Simulation summary

- La4PtO7 (space group C2/m): r²SCAN hull distance 14 meV atom⁻¹, atomization energy per atom 6.63 eV per atom, density 7.67 g cm⁻³, formation energy with SOC -3.187 eV per atom
- orthorhombic Na5 O4 Tl1 (space group Pbca, No. 61): r²SCAN hull distance 0.0 meV atom⁻¹, atomization energy per atom 3.22 eV per atom, density 4.12 g cm⁻³, formation energy with SOC -1.335 eV per atom